Computed values

ScRhP (space group P-62m) / DFT (r2SCAN) / magnetic moment: 0.00 μB per atom
LiMgPdGe (space group F-43m) / DFT (PBE) / magnetic moment: 0.00 μB per atom
Ba2US6 (space group P42/nmc) / DFT (PBE) / magnetic moment: 0.22 μB per atom
RbTl4Cl5 (space group Pmn21) / r2SCAN+rVV10 / magnetic moment: 0.00 μB per atom